Calculated properties

When La4Cu2O [I4/mmm] is calculated with WC, the average DOS within approximately ±0.2 eV of the Fermi level is 0.833 states/eV per atom.
We ran r2SCAN+D3(BJ) on InPS [C2/m] and found that its average volume per atom is 24.9 A^3/atom.
We ran DFT (r2SCAN) on LaSnOS2 [P4/nmm] and found that its bare intraband plasma frequency ħω_p is 3.28 eV, its lowest principal unscreened plasma frequency is 0.21 eV, its lowest bulk plasmon energy is 1.27 eV, its interband transition threshold is 1.19 eV, its width of the transparency window above the plasmon is 0.00 eV and its fraction of incident sunlight absorbed by an opaque specimen is 67 %.
When YPt5 [Cmmm] is calculated with DFT (r2SCAN), the Y-site V$_{zz}$ is 1.78 ×10²¹ V/m² and the asymmetry parameter of the electric field gradient at Y is 0.05.
When a Na dopant on a Mg site in Li$_{2}$MgBr$_{4}$ [Cmmm] is calculated with r2SCAN with HSE06 band edges (remark: further charges may be stable), the PL band width W(300 K) for electron capture by the 0 state is 0.66 eV.
We ran r2SCAN+rVV10 shifted to the HSE06 gap on RbCaIBr$_{2}$ [P4mm] and found that its photon energy at which the direct absorption coefficient reaches 1 μm⁻¹ is 5.35 eV, its theoretical optical absorption onset relative to E$_{g}$ is 0.26 eV, its photon energy at which the direct absorption coefficient reaches 10 μm⁻¹ is 5.73 eV, its 589 nm absorption coefficient due to k-conserving transitions is 0.00 per μm and its η$_{max}$ of an ideal 0.5 μm thick solar cell (direct transitions only) is 0.0 %.
When Sc$_{2}$TaCo$_{3}$ [Cmmm] is calculated with optB88-vdW, the D$_{calc}$ is 8.34 g cm⁻³.
We ran DFT (r2SCAN) on silicon [I-43m] and found that its electron effective mass is 0.93 m_0. When Si (phase not stated) is measured, the electron mass is 0.19 m_e (smallest effective mass).